Zn3La3Ca (space group Cmmm, no. 65)
functional: r2SCAN
electric field gradient Vzz at Ca: -2.33 ×10²¹ V/m²
Ca-site field-gradient asymmetry parameter: 0.39
modulus of the calcium nuclear quadrupole coupling e²Qq/h: 2.30 MHz
frequency of the uppermost Ca NQR line: 0.485 MHz

silver selenogallate (AgGaSe2) (space group P-4m2, no. 115)
functional: r2SCAN+rVV10
electric field gradient Vzz at Se: -24.4 ×10²¹ V/m²
Se-site field-gradient asymmetry parameter: 0.53

Ta4FeTe4 (space group Pbam, no. 55)
functional: r2SCAN+rVV10
electric field gradient Vzz at Fe: -1.56 ×10²¹ V/m²
Fe-site field-gradient asymmetry parameter: 0.40

Zn2AuTa (space group P4mm, no. 99)
functional: r2SCAN
electric field gradient Vzz at Ta: 15.4 ×10²¹ V/m²
Ta-site field-gradient asymmetry parameter: 0.00
modulus of the tantalum nuclear quadrupole coupling e²Qq/h: 1183 MHz
frequency of the uppermost Ta NQR line: 253 MHz